orthorhombic lithium metatantalate (space group #63) by PBEsol => unit cell volume (Z = 4) 279.5 Å³
orthorhombic NiSrO2 (space group #63) by MACE-MPA-0 (machine-learned potential) => unit cell volume 222.6 Å³, number of atoms in the cell 16, volume per atom 13.91 Å³
trigonal In2BiAsS2 (space group #156) by rev-vdW-DF2 => unit cell volume (Z = 1) 168.7 Å³, volume per atom 28.11 Å³
Fe9AsTe7 (space group P4mm) by r²SCAN => unit cell volume 409.4 Å³, number of formula units Z 1
triclinic W9C (space group #1) by r²SCAN => unit cell volume (80 atoms) 1191 Å³
trigonal vanadium(IV) sulfide (space group #164) by PBE+D3(BJ) => unit cell volume (3 atoms) 47.89 Å³, volume per atom 15.96 Å³
Ba3ZnN2O (space group P4/mmm) by PBEsol => unit cell volume 149.7 Å³, number of formula units Z 1
orthorhombic chromium monocarbide (space group #63) by HSE06 => unit cell volume 62.60 Å³, number of atoms in the cell 8
TiSn3SSe7 (space group P3m1) by LDA => unit cell volume 277.9 Å³, number of atoms in the cell 12
Ba3PbSe4 (space group Pm-3m) by PBE => unit cell volume (8 atoms) 282.3 Å³
orthorhombic MnTmEuC2 (space group #62) by PBE+U => unit cell volume (Z = 4) 326.0 Å³
perovskite potassium copper trifluoride (space group #140) by rev-vdW-DF2 => unit cell volume 268.8 Å³, number of atoms in the cell 20, volume per atom 13.44 Å³
triclinic GaSH (space group #1) by PET-OMat-S+D3(BJ) (machine-learned potential) => unit cell volume (6 atoms) 110.4 Å³
trigonal Sn2Ti3HfC6 (space group #156) by PBEsol => unit cell volume (12 atoms) 172.1 Å³
tetragonal HgZn2CdS4 (space group #82) by Stillinger-Weber (force field) => unit cell volume 356.5 Å³, number of formula units Z 2, volume per atom 22.28 Å³
trigonal V2HfBaO8 (space group #164) by r²SCAN => unit cell volume (12 atoms) 199.1 Å³
monoclinic BiAg2Ca2Sb (space group #6) by r2SCAN+rVV10 => unit cell volume 634.6 Å³, number of atoms in the cell 24
beta-Li3PO4 (space group Pmn21) by r²SCAN => unit cell volume 153.3 Å³, number of atoms in the cell 16
LiH2N (space group Pccn) by MACE-MPA-0+D3(BJ) (machine-learned potential) => unit cell volume 119.1 Å³, number of atoms in the cell 16
monoclinic SiGeP2O (space group #4) by r²SCAN => unit cell volume 191.6 Å³, number of atoms in the cell 10
trigonal Sn6CuPd5 (space group #164) by r²SCAN => unit cell volume (Z = 1) 238.2 Å³
monoclinic MoWO6 (space group #4) by PBEsol => unit cell volume 223.5 Å³, number of formula units Z 2
tetragonal AuPtY (space group #107) by r²SCAN => unit cell volume 120.5 Å³, number of atoms in the cell 6
LiHC2O2 (space group P-1) by r2SCAN+rVV10 => unit cell volume 113.8 Å³, number of formula units Z 2
monoclinic AgPtO2 (space group #10) by PBEsol => unit cell volume (8 atoms) 106.9 Å³
orthorhombic Hg3MgSe3Te (space group #25) by MACE-MPA-0 (machine-learned potential) => unit cell volume 202.1 Å³, number of formula units Z 1
monoclinic ordered BaSi0.25Ge0.75 (space group #8) by HSE06 => unit cell volume 522.9 Å³, number of atoms in the cell 16
TeAsCl (space group P63mc) by HSE06+D3 => unit cell volume 160.6 Å³, number of formula units Z 2
cubic IrCs2Br6 (space group #225) by r2SCAN+rVV10 => unit cell volume 1175 Å³, number of formula units Z 4
orthorhombic Zn3Sr2 (space group #71) by LDA => unit cell volume 235.7 Å³, number of formula units Z 2
InAl3Ga2As6 (space group P3m1) by PBEsol (remark: doubtful) => unit cell volume (12 atoms) 284.1 Å³, volume per atom 23.68 Å³
Sr4CoTaO8 (space group Cmmm) by r2SCAN+U => unit cell volume 376.6 Å³, number of formula units Z 2